1. copper indium hafnium sulfide CuInHfS₃ (#11): r2SCAN shifted to the HSE06 gap theoretical blueshift of the absorption onset from the bandgap 0.43 eV, threshold energy for direct absorption of 10 per micrometer 2.78 eV, absorption coefficient at 589 nm from direct transitions 1.9 per μm, ideal solar cell efficiency for a 0.5 μm thick absorber with direct absorption only 18.4 %
2. V4O3F9 (P1): r2SCAN+U shifted to the HSE06 gap theoretical blueshift of the absorption onset from the bandgap 0.07 eV, threshold energy for direct absorption of 10 per micrometer 2.82 eV, absorption coefficient at 589 nm from direct transitions 0.00 per μm, ideal solar cell efficiency for a 0.5 μm thick absorber with direct absorption only 9.0 %
3. sodium cadmium phosphide NaCdP (#62): r2SCAN shifted to the HSE06 gap theoretical blueshift of the absorption onset from the bandgap 0.11 eV, threshold energy for direct absorption of 10 per micrometer 1.98 eV, absorption coefficient at 589 nm from direct transitions 12 per μm, ideal solar cell efficiency for a 0.5 μm thick absorber with direct absorption only 25.9 %
4. intermetallic CsCaBi (#129): r2SCAN+rVV10 shifted to the HSE06 gap theoretical blueshift of the absorption onset from the bandgap 0.20 eV, threshold energy for direct absorption of 10 per micrometer 2.30 eV, absorption coefficient at 589 nm from direct transitions 3.5 per μm, ideal solar cell efficiency for a 0.5 μm thick absorber with direct absorption only 22.2 %
5. uranium neptunium chloride UNpCl₆ (#148): r2SCAN+U shifted to the HSE06 gap theoretical blueshift of the absorption onset from the bandgap 0.03 eV, threshold energy for direct absorption of 10 per micrometer 2.91 eV, absorption coefficient at 589 nm from direct transitions 0.00 per μm, ideal solar cell efficiency for a 0.5 μm thick absorber with direct absorption only 5.3 %
6. WMoTeSe3 (P3m1): r2SCAN shifted to the HSE06 gap+SOC theoretical blueshift of the absorption onset from the bandgap 0.61 eV, threshold energy for direct absorption of 10 per micrometer 1.79 eV, absorption coefficient at 589 nm from direct transitions 17 per μm, ideal solar cell efficiency for a 0.5 μm thick absorber with direct absorption only 13.6 %
7. potassium silver cerium fluoride KAgCeF₆ (#147): r2SCAN shifted to the HSE06 gap theoretical blueshift of the absorption onset from the bandgap 0.01 eV, threshold energy for direct absorption of 10 per micrometer 2.54 eV, absorption coefficient at 589 nm from direct transitions 0.00 per μm, ideal solar cell efficiency for a 0.5 μm thick absorber with direct absorption only 14.9 %
8. CuCrS2 (R3m): r2SCAN shifted to the HSE06 gap theoretical blueshift of the absorption onset from the bandgap 0.67 eV, threshold energy for direct absorption of 10 per micrometer 2.38 eV, absorption coefficient at 589 nm from direct transitions 0.00 per μm, ideal solar cell efficiency for a 0.5 μm thick absorber with direct absorption only 11.6 %
9. 2H-NaTaS₂: r2SCAN shifted to the HSE06 gap theoretical blueshift of the absorption onset from the bandgap 0.88 eV, threshold energy for direct absorption of 10 per micrometer 2.04 eV, ideal solar cell efficiency for a 0.5 μm thick absorber with direct absorption only 10.7 %
10. lanthanum bismuth selenide La₃BiSe₆ (#36): r2SCAN shifted to the HSE06 gap+SOC theoretical blueshift of the absorption onset from the bandgap 0.01 eV, threshold energy for direct absorption of 10 per micrometer 1.92 eV, absorption coefficient at 589 nm from direct transitions 14 per μm, ideal solar cell efficiency for a 0.5 μm thick absorber with direct absorption only 27.6 %
11. titanium cobalt rhodium arsenide Ti₂CoRhAs₂ (#6): r2SCAN shifted to the HSE06 gap theoretical blueshift of the absorption onset from the bandgap 0.67 eV, threshold energy for direct absorption of 10 per micrometer 2.32 eV, absorption coefficient at 589 nm from direct transitions 3.4 per μm, ideal solar cell efficiency for a 0.5 μm thick absorber with direct absorption only 15.3 %
12. thallium barium ruthenium oxide TlBa₂RuO₆ (#12): r2SCAN shifted to the HSE06 gap theoretical blueshift of the absorption onset from the bandgap 0.29 eV, threshold energy for direct absorption of 10 per micrometer 2.86 eV, absorption coefficient at 589 nm from direct transitions 2.1 per μm, ideal solar cell efficiency for a 0.5 μm thick absorber with direct absorption only 19.9 %